Calculations on MgCd2Zn4O7 (Cm) with r²SCAN yield a lowest zone-center optical phonon frequency (negative if imaginary) of 68.18 cm⁻¹.
With HSE, we obtain for Pd2In3 (P-3m1) (ε = +2.4% along [0001], all other strain components zero) a lowest zone-center optical phonon frequency (negative if imaginary) of 85.96 cm⁻¹.
With r²SCAN, we obtain for Mg3Zn4Se7 (R3) a lowest zone-center optical phonon frequency (negative if imaginary) of 71.21 cm⁻¹.
Calculations on Ga4AlP4Sb (Imm2) (-1% biaxial strain in the (001) plane) with GGA-PBEsol yield a lowest zone-center optical phonon frequency (negative if imaginary) of 57.09 cm⁻¹.
With GGA-PBEsol, we obtain for HfPdCuSn2 (I-4m2) a lowest zone-center optical phonon frequency (negative if imaginary) of 56.02 cm⁻¹.
Calculations on Ba3SrO4 (Pm-3m) (+4.5% shear strain between [110] and [001]) with r²SCAN yield a lowest zone-center optical phonon frequency (negative if imaginary) of -85.25 cm⁻¹, a one-third of the trace of the high-frequency dielectric tensor of 3.807 and a long-wavelength refractive index n_∞ averaged over polarisation directions of 1.951.
Calculations on TaAlCu4 (F-43m) with GGA-PBEsol yield a lowest zone-center optical phonon frequency (negative if imaginary) of 66.03 cm⁻¹.
With GGA-PBEsol, we obtain for Zn3SeC3 (P-6m2) a lowest zone-center optical phonon frequency (negative if imaginary) of -341.5 cm⁻¹.
Calculations on AuIn3P2Te2 (P-4m2) with r²SCAN yield a lowest zone-center optical phonon frequency (negative if imaginary) of 12.20 cm⁻¹.
With PET-OMAD-S (machine-learned potential), we obtain for Mg3YAu4 (P4/mmm) a lowest zone-center optical phonon frequency (negative if imaginary) of 30.67 cm⁻¹.
With r²SCAN, we obtain for CoTe5 (P2/m) (at p = 3 GPa) a lowest zone-center optical phonon frequency (negative if imaginary) of -42.19 cm⁻¹.
With GGA-PBEsol, we obtain for K5InO4 (P2/m) a lowest zone-center optical phonon frequency (negative if imaginary) of -79.57 cm⁻¹.